DFT results

Formula & Symmetry & Case & Method & Remark & Result \\
\hline
Ac1 Bi1 In1 Sb1 & P2$_{1}$/m, no. 11 & - & r2SCAN meta-GGA & - & formation enthalpy -0.8 eV per atom \\
AlV4S8 & F-43m & - & DFT-LDA & - & formation enthalpy -1.1 eV per atom \\
NbMn4Rh & F-43m & - & r2SCAN meta-GGA & - & L* value 81; CIE a* 2; b* value 2; chroma C* 3 \\
a-ZrO$_{2}$/MgPt interface & - & - & r2SCAN with HSE06 band edges & a learned potential made the glass; doubtful & p-type SBH 4.027 eV \\
film of Sn (100) [I4$_{1}$/amd] on Cu$_{3}$TaSe$_{4}$ (110) [P$\bar{4}$3m] & - & - & r2SCAN+rVV10 with HSE06 band edges & this method failed a lab check: a barrier's change between two metals on one substrate & n-type SBH 1.45 eV; p-type SBH 0.94 eV \\
Ta4C3 & P63/mmc & spin-orbit: if heavy & Ziman's formula (on r2SCAN's electron-phonon coupling, with PBEsol's spin-orbit correction) & - & r2SCAN phonon-limited temperature coefficient of resistivity α at room temperature with any correction for spin-orbit coupling 0.426 % per K \\
B4 C3 Ni4 Y3 & I4/mmm, no. 139 & - & r2SCAN meta-GGA & metallic, and in good metals electrons carry most of the heat & Wiedemann–Franz electronic thermal conductivity at room temperature 22 W/m·K; Pugh's ductility index (B/G) 2.01; longitudinal speed of sound 7.04 km/s; transverse sound velocity 3.85 km/s; Debye velocity 4.30 km/s; Θ$_{D}$ 567 K; minimal lattice thermal conductivity (k$_{min}$) 1.6 W/m·K \\
Am1 Cs1 S3 Zn1 & Cmcm, no. 63 & - & r2SCAN meta-GGA & - & calculated density 5.20 g/cc; decomposition energy (negative if stable) -15 meV atom⁻¹; cohesive energy 3.80 eV per atom \\